trigonal AgCu2Ru3 in P3m1, no. 156, on the lattice of Ru3Ir2Ag by PBEsol+DMFT -> γ 22.134 mJ/(mol K²)